Crystal & Space group & Functional & Remark & Result \\
\hline
film of ErMg(100) on MgTi2O5(001) & - & r²SCAN+rVV10 & - & minimum interfacial distance 2.06 Å; interfacial dipole -0.98 eV \\
tetragonal MnCo2ZnN & P4/mmm & r2SCAN meta-GGA & metallic, and in good metals electrons carry most of the heat & K/μ 2.04; longitudinal speed of sound 6.20 km s⁻¹; transverse sound velocity 3.37 km s⁻¹; v_m 3.76 km s⁻¹; T_D 505 K; minimal lattice thermal conductivity (k_min) 1.5 W/mK \\